[HISS+SOC] Ti2Te (P63/mmc, No. 194): lowest Γ-point phonon frequency excluding acoustic modes (imaginary reported as negative) = 82.08 cm-1
[PET-OMat-S+D3(BJ) (machine-learned potential)] Hf3PtS2Se6 (P2/m): formation enthalpy = -1.09 eV atom⁻¹